Y4N3 in #166 was studied in r2SCAN meta-GGA, where its mass density equals 5.42 g/cc, its energy relative to competing phases equals 18 meV per atom, its cohesive energy equals 6.07 eV/atom and its DOS at EF equals 0.25 per eV per atom.